When Ni<sub>2</sub>Pd<sub>3</sub> [R-3m, rhombohedral] (double counting: fixed, bands: pbesol, kelvin: 600) is calculated with PBEsol+DMFT at 600 K with a fixed double counting, paramagnetic, the paramagnetic DMFT band gap is 0.0 eV, the maximum single-axis long-lived local moment of the paramagnetic phase from DMFT is 0.73 μ_B and the max. local √⟨m_z²⟩ (DMFT) is 1.07 μ_B.

When C<sub>2</sub>Nb<sub>2</sub>Ti [C2/m, monoclinic] (double counting: fixed, bands: r2scan, kelvin: 600) is calculated with r2SCAN+DMFT at 600 K with a fixed double counting, paramagnetic, the paramagnetic DMFT band gap is 0.0 eV, the effective mass enhancement from dynamical mean-field theory is 1.10, the linear specific-heat coefficient γ (DMFT, per f.u.) is 5.3 mJ/(mol K²), the maximum single-axis long-lived local moment of the paramagnetic phase from DMFT is 0.00 μ_B and the max. local √⟨m_z²⟩ (DMFT) is 1.68 μ_B.

When Co<sub>8</sub>Si<sub>4</sub>Ti<sub>3</sub>Zn [Pm-3m, cubic] (j: 0.35, double counting: fixed, bands: pbesol, kelvin: 600) is calculated with PBEsol+DMFT at 600 K with J = 0.35 eV and a fixed double counting, paramagnetic, the paramagnetic DMFT band gap is 0.0 eV, the effective mass enhancement from dynamical mean-field theory is 1.49, the linear specific-heat coefficient γ (DMFT, per f.u.) is 83.9 mJ/(mol K²), the maximum single-axis long-lived local moment of the paramagnetic phase from DMFT is 0.28 μ_B and the max. local √⟨m_z²⟩ (DMFT) is 1.53 μ_B.

When L12 GeNi<sub>3</sub> (double counting: fixed, bands: pbesol, kelvin: 600) is calculated with PBEsol+DMFT at 600 K with a fixed double counting, paramagnetic, the paramagnetic DMFT band gap is 0.0 eV, the effective mass enhancement from dynamical mean-field theory is 1.55, the linear specific-heat coefficient γ (DMFT, per f.u.) is 7.8 mJ/(mol K²), the maximum single-axis long-lived local moment of the paramagnetic phase from DMFT is 0.08 μ_B and the max. local √⟨m_z²⟩ (DMFT) is 1.00 μ_B.

We ran PBEsol+DMFT at 600 K with a fixed double counting, paramagnetic on B<sub>3</sub>Co<sub>10</sub>Sn [Fm-3m, cubic] and found that its paramagnetic DMFT band gap is 0.0 eV, its effective mass enhancement from dynamical mean-field theory is 1.97, its linear specific-heat coefficient γ (DMFT, per f.u.) is 163.3 mJ/(mol K²), its max. local √⟨m_z²⟩ (DMFT) is 1.56 μ_B and its maximum single-axis long-lived local moment of the paramagnetic phase from DMFT is 0.65 μ_B.

When O<sub>6</sub>Os<sub>2</sub>Ru [P4<sub>2</sub>/mnm, tetragonal] (double counting: following, bands: pbesol, kelvin: 600) is calculated with PBEsol+DMFT at 600 K with no U on the anions, paramagnetic, the paramagnetic DMFT band gap is 0.0 eV, the effective mass enhancement from dynamical mean-field theory is 1.00, the linear specific-heat coefficient γ (DMFT, per f.u.) is 9.9 mJ/(mol K²), the maximum single-axis long-lived local moment of the paramagnetic phase from DMFT is 0.10 μ_B and the max. local √⟨m_z²⟩ (DMFT) is 1.34 μ_B.

When CoNbPd<sub>4</sub> [Amm2, orthorhombic] (double counting: fixed, bands: r2scan, kelvin: 600) is calculated with r2SCAN+DMFT at 600 K with a fixed double counting, paramagnetic, the paramagnetic DMFT band gap is 0.0 eV, the maximum single-axis long-lived local moment of the paramagnetic phase from DMFT is 0.93 μ_B and the max. local √⟨m_z²⟩ (DMFT) is 1.73 μ_B.

When Hf2Mn4Zn3C3 [Cmcm] (double counting: fixed, bands: r2scan, kelvin: 600) is calculated with r2SCAN+DMFT at 600 K with a fixed double counting, paramagnetic, the paramagnetic DMFT band gap is 0.0 eV, the maximum single-axis long-lived local moment of the paramagnetic phase from DMFT is 0.77 μ_B and the max. local √⟨m_z²⟩ (DMFT) is 2.09 μ_B.

When FeMn<sub>3</sub>NiSi<sub>5</sub> [P2<sub>1</sub>2<sub>1</sub>2<sub>1</sub>, orthorhombic] (double counting: fixed, bands: pbesol, kelvin: 600) is calculated with PBEsol+DMFT at 600 K with a fixed double counting, paramagnetic, the paramagnetic DMFT band gap is 0.0 eV, the effective mass enhancement from dynamical mean-field theory is 1.77, the linear specific-heat coefficient γ (DMFT, per f.u.) is 49.3 mJ/(mol K²), the maximum single-axis long-lived local moment of the paramagnetic phase from DMFT is 0.87 μ_B and the max. local √⟨m_z²⟩ (DMFT) is 2.04 μ_B.

We ran r2SCAN+DMFT at 600 K with a fixed double counting, paramagnetic on FeGe<sub>3</sub>Ni<sub>2</sub> [Pnma, orthorhombic] (double counting: fixed, bands: r2scan, kelvin: 600) and found that its paramagnetic DMFT band gap is 0.0 eV, its maximum single-axis long-lived local moment of the paramagnetic phase from DMFT is 0.78 μ_B and its max. local √⟨m_z²⟩ (DMFT) is 1.86 μ_B.

When Fe<sub>4</sub>GeSbTi<sub>2</sub> [P4/mmm, tetragonal] (double counting: fixed, bands: pbesol, kelvin: 600) is calculated with PBEsol+DMFT at 600 K with a fixed double counting, paramagnetic, the paramagnetic DMFT band gap is 0.0 eV, the effective mass enhancement from dynamical mean-field theory is 2.00, the linear specific-heat coefficient γ (DMFT, per f.u.) is 39.0 mJ/(mol K²), the maximum single-axis long-lived local moment of the paramagnetic phase from DMFT is 0.50 μ_B and the max. local √⟨m_z²⟩ (DMFT) is 1.74 μ_B.

We ran r2SCAN+DMFT at 600 K with U = 7 eV and a fixed double counting, paramagnetic on Ge<sub>3</sub>Mn<sub>4</sub>Ru<sub>2</sub>Ti<sub>3</sub> [I4/mmm, tetragonal] (u: 7.0, double counting: fixed, bands: r2scan, kelvin: 600) and found that its paramagnetic DMFT band gap is 0.0 eV, its maximum single-axis long-lived local moment of the paramagnetic phase from DMFT is 1.05 μ_B and its max. local √⟨m_z²⟩ (DMFT) is 2.21 μ_B.